{"compound": "LuSeBr", "space_group": "#59", "method": "r²SCAN+rVV10", "calculated density [g/cm³]": 6.37, "formation energy ΔE_cp relative to the most competing phases [meV per atom]": -2, "E_coh [eV per atom]": 5.01}
{"compound": "NaNiTiF7", "space_group": "Imma", "method": "r2SCAN", "calculated density [g/cm³]": 3.07, "formation energy ΔE_cp relative to the most competing phases [meV per atom]": 25, "E_coh [eV per atom]": 4.79}
{"compound": "CuPdO2", "space_group": "I41/amd", "method": "r2SCAN", "calculated density [g/cm³]": 7.20, "formation energy ΔE_cp relative to the most competing phases [meV per atom]": 31, "E_coh [eV per atom]": 4.10, "DOS at E_F [per eV per atom]": 0.20}
{"compound": "(CH4N2)(C2N2S4)", "space_group": "#1", "method": "r²SCAN+D3", "calculated density [g/cm³]": 1.62}
{"compound": "CaCl2 (calcium dichloride)", "space_group": "#225", "method": "r²SCAN+rVV10", "calculated density [g/cm³]": 2.49, "formation energy ΔE_cp relative to the most competing phases [meV per atom]": 41, "E_coh [eV per atom]": 4.38, "experiment": "CaCl2 (Pnnm): cohesive energy 1217.4 kJ/mol (298 K, enthalpy of atomisation at 298.15 K); CaCl2 (hydrophilite, Pnnm): density 2.15 g/cm³"}
{"compound": "α-Pd3Nb", "method": "r²SCAN+rVV10", "calculated density [g/cm³]": 11.33, "formation energy ΔE_cp relative to the most competing phases [meV per atom]": -44, "E_coh [eV per atom]": 5.47, "DOS at E_F [per eV per atom]": 0.45}
{"compound": "YbAg5", "space_group": "P63mc", "method": "r2SCAN", "calculated density [g/cm³]": 10.05, "formation energy ΔE_cp relative to the most competing phases [meV per atom]": 11, "E_coh [eV per atom]": 2.89, "DOS at E_F [per eV per atom]": 0.53}
{"compound": "Ag2TlNa3O6", "space_group": "#12", "method": "r²SCAN+rVV10", "calculated density [g/cm³]": 6.32, "formation energy ΔE_cp relative to the most competing phases [meV per atom]": 53, "E_coh [eV per atom]": 3.37}
{"compound": "rock salt tin monophosphide", "method": "r²SCAN+rVV10", "calculated density [g/cm³]": 5.87, "E_coh [eV per atom]": 3.55, "DOS at E_F [per eV per atom]": 0.30, "experiment": "density 5.86 g/cm³ (NaCl type, high-pressure phase quenched to ambient, powder X-ray diffraction)"}
{"compound": "Cr5Fe3S12", "space_group": "#147", "method": "r2SCAN", "calculated density [g/cm³]": 3.85, "formation energy ΔE_cp relative to the most competing phases [meV per atom]": 41, "E_coh [eV per atom]": 4.17}
{"compound": "MgTiB4", "space_group": "Pmmm", "method": "PBEsol", "calculated density [g/cm³]": 3.616, "mean NN distance [angstrom]": 1.963, "mean nearest-neighbour (NN) distance of magnesium for a coordination number of 12 [angstrom]": 2.420, "mean nearest-neighbour (NN) distance of titanium for a coordination number of 12 [angstrom]": 2.402}
{"compound": "LiAuF6 (lithium hexafluoroaurate)", "space_group": "#148", "method": "r2SCAN", "calculated density [g/cm³]": 5.44, "formation energy ΔE_cp relative to the most competing phases [meV per atom]": -121, "E_coh [eV per atom]": 2.92}
{"compound": "Be2BaSi2", "space_group": "#139", "method": "r2SCAN", "calculated density [g/cm³]": 3.94, "formation energy ΔE_cp relative to the most competing phases [meV per atom]": 148, "E_coh [eV per atom]": 3.92, "DOS at E_F [per eV per atom]": 0.14}
{"compound": "Zr2CeO6", "space_group": "#29", "method": "PBEsol", "calculated density [g/cm³]": 6.46}
{"compound": "CdBe2As2", "space_group": "#164", "method": "HSE06", "calculated density [g/cm³]": 5.55}
{"compound": "CrTaO4 (chromium(III) tantalate)", "space_group": "#109", "method": "r²SCAN+U", "calculated density [g/cm³]": 7.54}
{"compound": "Ni6Co6CeB6", "space_group": "#166", "method": "r2SCAN", "calculated density [g/cm³]": 8.09, "formation energy ΔE_cp relative to the most competing phases [meV per atom]": 5, "E_coh [eV per atom]": 5.45, "DOS at E_F [per eV per atom]": 0.64}
{"compound": "NaB3O5", "space_group": "Cm", "method": "r²SCAN+rVV10", "calculated density [g/cm³]": 1.93, "E_coh [eV per atom]": 6.35, "experiment": "(Na2O)0.25(B2O3)0.75 (alloy, amorphous): density 2.266 g/cm³ (annealed glass, batch composition, Archimedes in kerosene)"}
{"compound": "La2CuO4", "space_group": "Cmce", "method": "PBE", "calculated density [g/cm³]": 6.87, "formation energy ΔE_cp relative to the most competing phases [meV per atom]": 59, "E_coh [eV per atom]": 6.05, "DOS at E_F [per eV per atom]": 0.06, "experiment": "density 7.03 g/cm³ (single crystal, annealed in N2)"}
{"compound": "Li2SiAs2", "space_group": "Pna21", "method": "r2SCAN", "calculated density [g/cm³]": 3.44, "formation energy ΔE_cp relative to the most competing phases [meV per atom]": -27, "E_coh [eV per atom]": 3.23}
{"compound": "NaMnP", "space_group": "P4/nmm", "method": "PBE", "calculated density [g/cm³]": 3.34, "formation energy ΔE_cp relative to the most competing phases [meV per atom]": -19, "E_coh [eV per atom]": 3.31, "experiment": "density 3.13 g/cm³ (Cu2Sb type, measured density)"}
{"compound": "CrVH3", "space_group": "#8", "method": "r2SCAN", "calculated density [g/cm³]": 4.87, "E_coh [eV per atom]": 3.13, "DOS at E_F [per eV per atom]": 0.11}
{"compound": "ThCa2Br6", "space_group": "#156", "method": "rev-vdW-DF2", "calculated density [g/cm³]": 4.67, "formation energy ΔE_cp relative to the most competing phases [meV per atom]": 46}
{"compound": "CdZrO3 (cadmium zirconate)", "space_group": "#148", "method": "PBEsol", "calculated density [g/cm³]": 6.337, "mean NN distance [angstrom]": 2.085, "a-axis lattice constant [angstrom]": 5.545, "unit cell dimension c [angstrom]": 14.86, "mean bond length between the Zr site and its 6 nearest neighbours [angstrom]": 2.109}
{"compound": "PdAg2Br2Cl4", "space_group": "#58", "method": "r2SCAN", "calculated density [g/cm³]": 4.65, "formation energy ΔE_cp relative to the most competing phases [meV per atom]": 9, "E_coh [eV per atom]": 2.51}
{"compound": "BiSbAs2", "space_group": "R3m", "method": "r2SCAN", "calculated density [g/cm³]": 7.20, "E_coh [eV per atom]": 2.65, "DOS at E_F [per eV per atom]": 0.073}
{"compound": "Pt3KCsSe4", "space_group": "#43", "method": "r²SCAN+rVV10", "calculated density [g/cm³]": 7.30, "formation energy ΔE_cp relative to the most competing phases [meV per atom]": 32, "E_coh [eV per atom]": 4.20}
{"compound": "NaSbF6 (sodium antimony hexafluoride)", "space_group": "#225", "system": "-1.5% uniaxial strain along [111]", "method": "r2SCAN", "calculated density [g/cm³]": 3.039, "mean NN distance [angstrom]": 1.936}
{"compound": "AlZnTi2", "space_group": "#123", "method": "PBEsol", "calculated density [g/cm³]": 5.12, "DOS at E_F [per eV per atom]": 0.94}
{"compound": "CuFeS2 (copper iron disulfide)", "space_group": "#122", "method": "r2SCAN", "calculated density [g/cm³]": 4.23, "formation energy ΔE_cp relative to the most competing phases [meV per atom]": -82, "E_coh [eV per atom]": 4.16, "experiment": "density 4.2 g/cm³ (chalcopyrite, approximate)"}
{"compound": "MnRh2Ge", "space_group": "#139", "method": "PBE", "calculated density [g/cm³]": 9.94, "formation energy ΔE_cp relative to the most competing phases [meV per atom]": -34, "E_coh [eV per atom]": 5.20, "DOS at E_F [per eV per atom]": 0.25}
{"compound": "Ag2O3 (silver sesquioxide)", "space_group": "#43", "method": "r2SCAN", "calculated density [g/cm³]": 7.00, "formation energy ΔE_cp relative to the most competing phases [meV per atom]": 86, "E_coh [eV per atom]": 2.90, "experiment": "density 7.084 g/cm³"}